Calculated properties

Q: What does r²SCAN give for glassy Zr62Ti12Si26 (at.%) (remark: a learned potential made the glass)?
A: The DOS at the Fermi level is 0.87 per eV per atom and the noninteracting Sommerfeld coefficient is 2.4 ×10⁻⁴ k_B/K per atom.

Q: What does r²SCAN give for glassy Mo80Si20 (remark: a learned potential made the glass)?
A: The DOS at the Fermi level is 0.69 per eV per atom and the noninteracting Sommerfeld coefficient is 1.9 ×10⁻⁴ k_B/K per atom.

Task: estimate the r²SCAN result for glassy Cu64Y23Ti13 (at.%) (remark: a learned potential made the glass).
Answer: DOS at the Fermi level 0.69 per eV per atom and noninteracting Sommerfeld coefficient 1.9 ×10⁻⁴ k_B/K per atom

In the lab, Tb (P63/mmc) shows a Sommerfeld coefficient of 4.3 mJ/(mol K²) and a density of 8.25 g/cm³ (at STP).
Task: estimate the r²SCAN result for hcp Tb.
Answer: DOS at the Fermi level 1.19 per eV per atom, bare Sommerfeld coefficient 2.81 mJ/(mol K²), crystallographic density D_x 8.08 g/cc and total magnetization excluding 4f moments 0.00 μB per formula unit

Q: What does r²SCAN give for W50B40Ti10 glass (remark: a learned potential made the glass)?
A: The DOS at the Fermi level is 0.40 per eV per atom and the noninteracting Sommerfeld coefficient is 1.14 ×10⁻⁴ k_B/K per atom.

Task: estimate the r²SCAN result for glassy Ca64Ti26La10 (at.%) (remark: a learned potential made the glass; the alloy has partly unmixed).
Answer: DOS at the Fermi level 1.3 per eV per atom and noninteracting Sommerfeld coefficient 3.6 ×10⁻⁴ k_B/K per atom

Q: What does r²SCAN give for glassy Ta50Y50 (remark: a learned potential made the glass)?
A: The DOS at the Fermi level is 1.1 per eV per atom and the noninteracting Sommerfeld coefficient is 3.1 ×10⁻⁴ k_B/K per atom.

Q: What does r²SCAN give for glassy Ca55Al45 (at.%) (remark: a learned potential made the glass)?
A: The DOS at the Fermi level is 0.57 per eV per atom and the noninteracting Sommerfeld coefficient is 1.6 ×10⁻⁴ k_B/K per atom.

Q: What does r²SCAN give for glassy Mo46Al20B34 (at.%) (remark: a learned potential made the glass)?
A: The DOS at the Fermi level is 0.43 per eV per atom and the noninteracting Sommerfeld coefficient is 1.2 ×10⁻⁴ k_B/K per atom.

Q: What does r²SCAN give for glassy Ti59Mo27Pd14 (at.%) (remark: a learned potential made the glass)?
A: The DOS at the Fermi level is 1 per eV per atom and the noninteracting Sommerfeld coefficient is 2.9 ×10⁻⁴ k_B/K per atom.

Task: estimate the r2SCAN+rVV10 result for SmBi (Fm-3m, cubic) (remark: 4f levels left out).
Answer: DOS at the Fermi level 0.12 per eV per atom, bare Sommerfeld coefficient 0.56 mJ/(mol K²), crystallographic density D_x 9.16 g/cc and DOS at E_F with SOC 0.16 per eV per atom